formula	space group	method	remark	magnetic moment per formula unit [μB]
LiSnP	R-3m, No. 166	r²SCAN+rVV10	-	0.00
cubic Laves phase TiCr2	-	DFT-r2SCAN	-	0.00
Heusler Co2FeGa	-	DFT-PBEsol	-	4.99
Ge3O4F4	P2/m	r²SCAN+rVV10	-	0.00
MgCoCuZn2As3	P-3m1	r²SCAN+rVV10	-	0.00
HoHfN2	P4/mmm, No. 123	DFT-r2SCAN	4f moments left out	0.00
La2GaSiH3	Amm2	DFT-r2SCAN	-	0.00
SrCaIr2Fe2Sn4	C222, No. 21	r²SCAN+rVV10	not the ground state	5.99
FeSnGe	P4/mbm, No. 127	DFT-r2SCAN	-	0.00
RhPtGe2	P21/c	DFT-r2SCAN	-	0.00
Ba3V4O12	Cmm2, No. 35	r²SCAN+U	-	0.00
Tl2PbMgTe4	I-42m, No. 121	DFT-HSE06	-	0.00
poitevinite (CuSO4·H2O)	-	r²SCAN+U	-	0.00
Mn2CoGe	F-43m	WC	doubtful	2.86
Mg2Zr2N	P-3m1, No. 164	DFT-r2SCAN	-	0.00
Hf6NbVN8	P2/m, No. 10	DFT-PBEsol	-	0.28
Gd8MnTa7O32	C2, No. 5	DFT-r2SCAN	the magnetic order is undecided	2.00
FeNi4Cd	F-43m, No. 216	DFT-r2SCAN	-	5.25
SrZnF4	I41/a	r²SCAN+rVV10	-	0.00
CoNi2CuN	P4/mmm, No. 123	DFT-r2SCAN	-	2.33
GaSe6Cl3	Cm, No. 8	rev-vdW-DF2	-	0.00
Ga2Ti2O7	P2/m, No. 10	DFT-r2SCAN	-	0.00
TlNiO3 (thallium nickelate)	Pnma, No. 62	DFT-r2SCAN	-	1.0
Y3Th6N8	P-31m	DFT-r2SCAN	-	0.00